BEEF-vdW predicts that YNiAl2 in Cmcm has an energy of formation of -0.65 eV per atom.
r²SCAN+U predicts that tetragonal BaLa2Cu2O6 in I4/mmm has an energy of formation of -2.55 eV per atom.
r²SCANh predicts that B16As8P7N in I-4 has an energy of formation of -0.26 eV per atom.
r2SCAN predicts that tetragonal CoMnFeS4 in P4122 has an energy of formation of -0.65 eV per atom.
HSE06 predicts that Bi2SbTe4 in Imma has an energy of formation of -0.13 eV per atom.
MACE-MPA-0 (machine-learned potential) gives monoclinic Ba4Cd2Bi3As in Cm an energy of formation of -0.80 eV per atom.
SCAN+rVV10 predicts that PbSn2ZnS4 in P2/m (remark: doubtful: it includes the strain energy of another functional's geometry) has an energy of formation of -0.45 eV per atom.
r²SCAN+D3(BJ) gives rhombohedral HfSe2 (hafnium(IV) selenide) in R-3m an energy of formation of -1.56 eV per atom.
r²SCAN+U+rVV10 predicts that monoclinic MnAl2I6Cl2 in C2/m has an energy of formation of -1.00 eV per atom.
r²SCAN-L gives trigonal B4N3P in P3m1 an energy of formation of -0.62 eV per atom.
r2SCAN gives LaAgAl in Imm2 an energy of formation of -0.44 eV per atom.
r2SCAN predicts that tetragonal MgHf2Ti in P4/mmm has an energy of formation of 0.05 eV per atom.
r²SCAN+rVV10 predicts that trigonal Mg2HfN2 in P-3m1 has an energy of formation of -1.33 eV per atom.
PBEsol predicts that tetragonal WRh4 in I4/m has an energy of formation of -0.16 eV per atom.
r2SCAN predicts that monoclinic AgAu6Zn3 in P21/m has an energy of formation of -0.16 eV per atom.
r²SCAN+rVV10 predicts that tetragonal ordered Mg0.25Hg0.5Cd0.25S in I-42m has an energy of formation of -0.70 eV per atom.
PBEsol predicts that orthorhombic Cs2ZnGe3Se8 in P212121 has an energy of formation of -0.63 eV per atom.
r2SCAN gives monoclinic MgZr4O9 in C2/m an energy of formation of -3.57 eV per atom.
PBEsol gives trigonal RbZnBiF6 in P312 an energy of formation of -2.45 eV per atom.
r²SCAN+U predicts that Cs2CoF6 in Fm-3m has an energy of formation of -2.52 eV per atom.
r²SCANh predicts that monoclinic Ba6SrCuSn8O24 in Cm has an energy of formation of -2.29 eV per atom.
r2SCAN gives monoclinic Nb4RhPt3 in C2/m an energy of formation of -0.67 eV per atom.
r2SCAN predicts that AgFeCr4Se8 in F-43m has an energy of formation of -0.70 eV per atom.
r2SCAN gives hexagonal Hf4InGeN2 in P-6m2 an energy of formation of -1.16 eV per atom.
r2SCAN gives triclinic Cs3La(N3)6 in P-1 an energy of formation of -0.16 eV per atom.
r2SCAN predicts that tetragonal Ce4UN5 in I4/mmm has an energy of formation of -1.65 eV per atom.
vdW-DF3-opt2 predicts that BaCuTeF in P4/nmm has an energy of formation of -2.02 eV per atom.
r2SCAN gives monoclinic TbDySi2O7 in C2 an energy of formation of -3.51 eV per atom.
r2SCAN predicts that RbMgCdF6 in C2/m has an energy of formation of -2.72 eV per atom.
r2SCAN predicts that a statistically disordered mixed crystal of Ga1.75Rh0.25Se3 in Cc has an energy of formation of -0.59 eV per atom.
PET-OMat-S (machine-learned potential) predicts that orthorhombic TiNiPt2Al2 in Amm2 has an energy of formation of -0.77 eV per atom.
r2SCAN predicts that monoclinic CaPtP6 in C2/m has an energy of formation of -0.50 eV per atom.